Compound; Symmetry; Method; Result
intermetallic CaMgZnGa; #216; r2SCAN; "Ca 3d partial density of states at the Fermi level per eV per Ca atom 0.25; Zn 3d partial density of states at the Fermi level per eV per Zn atom 0.004; Ga 4s partial density of states at the Fermi level per eV per Ga atom 0.019; Ga 4p partial density of states at the Fermi level per eV per Ga atom 0.37"
Y6Mg23Si (yttrium magnesium silicide); #225; r2SCAN; "Y 4d partial density of states at the Fermi level per eV per Y atom 1.18; Si 3p partial density of states at the Fermi level per eV per Si atom 0.11"
CuRhSe4 (copper rhodium selenide); #12; r2SCAN; "Cu 3d partial density of states at the Fermi level per eV per Cu atom 0.092; Rh 4d partial density of states at the Fermi level per eV per Rh atom 0.25; Se 4p partial density of states at the Fermi level per eV per Se atom 0.27"
NiMn2Te4 (nickel manganese telluride); #227; r2SCAN; "Ni 3d partial density of states at the Fermi level per eV per Ni atom 1.24; Mn 3d partial density of states at the Fermi level per eV per Mn atom 0.25; Te 5s partial density of states at the Fermi level per eV per Te atom 0.022; Te 5p partial density of states at the Fermi level per eV per Te atom 0.52"
intermetallic Mg8RhPd2; #71; r2SCAN; "Rh 4d partial density of states at the Fermi level per eV per Rh atom 0.45; Pd 4d partial density of states at the Fermi level per eV per Pd atom 0.11"
intermetallic V12CrGa3; #47; r2SCAN; "V 3d partial density of states at the Fermi level per eV per V atom 0.92; Cr 3d partial density of states at the Fermi level per eV per Cr atom 0.27; Ga 4s partial density of states at the Fermi level per eV per Ga atom 0.017; Ga 4p partial density of states at the Fermi level per eV per Ga atom 0.16"
SrYPd2P2 (strontium yttrium palladium phosphide); #164; r2SCAN; "Sr 4d partial density of states at the Fermi level per eV per Sr atom 0.095; Y 4d partial density of states at the Fermi level per eV per Y atom 0.21; Pd 4d partial density of states at the Fermi level per eV per Pd atom 0.18; P 3p partial density of states at the Fermi level per eV per P atom 0.24"
BaPd2Si (barium palladium silicide); #63; r2SCAN; "Ba 5d partial density of states at the Fermi level per eV per Ba atom 0.55; Pd 4d partial density of states at the Fermi level per eV per Pd atom 0.17; Si 3p partial density of states at the Fermi level per eV per Si atom 0.40"
intermetallic Hf8RhPd3; #123; r2SCAN; "Hf 5d partial density of states at the Fermi level per eV per Hf atom 0.64; Rh 4d partial density of states at the Fermi level per eV per Rh atom 0.63; Pd 4d partial density of states at the Fermi level per eV per Pd atom 0.24"
Ho5Bi3; Pnma; r2SCAN+rVV10; "Ho 5d partial density of states at the Fermi level per eV per Ho atom 0.92; Bi 6s partial density of states at the Fermi level per eV per Bi atom 0.007; Bi 6p partial density of states at the Fermi level per eV per Bi atom 0.085"
RhSi64 (rhodium silicide); #215; r2SCAN; "Rh 4d partial density of states at the Fermi level per eV per Rh atom 2.16; Si 3p partial density of states at the Fermi level per eV per Si atom 0.072"
intermetallic CaPd6Sn4; #187; r2SCAN; "Ca 3d partial density of states at the Fermi level per eV per Ca atom 0.32; Pd 4d partial density of states at the Fermi level per eV per Pd atom 0.18; Sn 5s partial density of states at the Fermi level per eV per Sn atom 0.037; Sn 5p partial density of states at the Fermi level per eV per Sn atom 0.35"